* Na4Eu(CN2)3 [Im-3m, cubic]: PBEsol+U, of the electrons alone, at long wavelengths Δn 0.000, optical index n 1.867
* K4MnO4 [P-1, triclinic]: HSE06, on the structure from r2SCAN, of the electrons alone, at long wavelengths Δn 0.059, optical index n 1.674